Calculated properties

| compound | method | remark | result |
|---|---|---|---|
| NbS3 homobilayer | r²SCAN+rVV10 | - | normal stiffness 60.0 GPa/nm; shear stiffness 18.9 GPa/nm; gap between the layers' outermost nuclei 2.857 Å |
| bilayer V2Te2O7F2 | r²SCAN+rVV10 | this method failed a lab check: normal stiffness | normal stiffness 157 GPa/nm |